Calculated properties

BaGe3Se6 (space group P1), element: Ba
functional: PET-MAD, harmonic (on a structure that the potential relaxed and DFT didn't)
first phononic band gap edge ratio from a machine-learned interatomic potential (upper/lower, 1 when there is no gap): 1.05
MLIP zero-point energy E_ZPE: 25.3 meV atom⁻¹
MLIP vibrational entropy S_vib at 298 K: 418 J/(mol K)
harmonic heat capacity at 298 K by a learned potential: 238 J/(mol K)
Ba-projected average phonon frequency ⟨ω⟩ (ML potential): 57 cm⁻¹

CaMg2In (space group Fm-3m)
functional: PET-OMat, harmonic, on a structure that the potential relaxed and DFT didn't
first phononic band gap edge ratio from a machine-learned interatomic potential (upper/lower, 1 when there is no gap): 1.16
MLIP zero-point energy E_ZPE: 25.6 meV atom⁻¹
MLIP vibrational entropy S_vib at 298 K: 158.0 J/(mol K)

KLiZnCl4 (space group I-4)
functional: a learned potential, harmonic, on a structure that the potential relaxed and DFT didn't
first phononic band gap edge ratio from a machine-learned interatomic potential (upper/lower, 1 when there is no gap): 1.27
MLIP zero-point energy E_ZPE: 32.0 meV atom⁻¹
MLIP vibrational entropy S_vib at 298 K: 248.5 J/(mol K)

Pd4Se (space group Cmcm)
functional: a learned potential, harmonic, on a structure that the potential relaxed and DFT didn't
first phononic band gap edge ratio from a machine-learned interatomic potential (upper/lower, 1 when there is no gap): 1
MLIP zero-point energy E_ZPE: 27.7 meV atom⁻¹
MLIP vibrational entropy S_vib at 298 K: 180.0 J/(mol K)
experiment: Pd4Se (P-421c): standard entropy = 200.1 J/(mol K) (298.15 K, calorimetry)